Calculated properties

At the DFT-r2SCAN level, NaAuS₃ (C2/c) shows an effective electron mass at 16° to the [101] direction of 0.27 m₀, an electron effective mass along the b axis of 1.4 m₀ and an effective electron mass at 13° to the [101̄] direction of 1.7 m₀.
According to DFT-r2SCAN, Bi₆O₇Cl₃F (Pnma) has an electron effective mass along the b axis of 0.42 m₀, an electron effective mass along [100] of 1.0 m₀ and an electron effective mass along the c axis of 5.9 m₀.
According to HSE06+D3(BJ), InAlTeS₂ (Cm) has a ΔE_f of -0.69 eV atom⁻¹.
According to r²SCAN+rVV10, hexagonal WSe₂(0001) on top of monoclinic YTaO₄(001) has a work of separation per unit area of 0.33 J m⁻², a shortest distance across the interface of 3.07 Å and an interface dipole (ID) of -0.15 eV.
At the r²SCAN+D4 level, ordered WSe₀.₈S₁.₂ (R3m) shows a total magnetic moment per atom of 0.00 μB per atom.
At the DFT-r2SCAN level, SnSi₂O₄ (Pmc2₁) shows a D_calc of 4.943 g/cm^3, a ⟨d_NN⟩ of 1.814 Å, a cell length a of 5.374 Å, a unit-cell edge length b of 8.381 Å, a cell length c of 7.128 Å and a mean first-shell distance at the Si site of 1.816 Å.
According to r²SCAN+D3(BJ)-ATM, Zn₂HfSnO₆ (R3) has a cell volume per atom of 11.4 Å^3/atom.
At the r²SCAN+rVV10 level, Pm-3m TaIr3(100) on Imma MgB7(010) (remark: this method failed a lab check: work of separation) shows a work of separation per unit area of 3.20 J m⁻².
According to DFT-r2SCAN, Nb₃WMn₈ (P3m1) has a plasma frequency of 1.61 eV, a r.m.s. Fermi speed of 1.44 ×10⁵ m/s, a ρλ of 30.1 ×10⁻¹⁶ Ω m², a minimum plasma frequency of 1.44 eV, a highest plasma frequency ω_p in any direction of 1.89 eV and an electrical resistivity times electron mean free path (ρ·λ) for transport along the best axis of 22.8 ×10⁻¹⁶ Ω m².
At the HSE12 level, CoRh (Amm2) (remark: doubtful: the cell isn't fully relaxed) shows a near-Fermi-level density of states (DOS, window half-width ≈ 0.2 eV) of 0.302 states/eV per atom, a spin polarization near the Fermi level of -44.56 % and a largest single-site spin moment (m_max) of 2.461 Bohr magnetons.
According to r²SCAN+rVV10, MgSb (Pbca) has an average QTAIM charge of Mg of 1.53 e and an average QTAIM charge of Sb of -1.53 e.
At the DFT-r2SCAN level, NbCoNi₄ (F4̄3m) shows a Nb atomic magnetic moment μ(Nb) of -0.22 Bohr magnetons, a Co atomic magnetic moment μ(Co) of 1.81 Bohr magnetons and a Ni atomic magnetic moment μ(Ni) of 0.21 Bohr magnetons.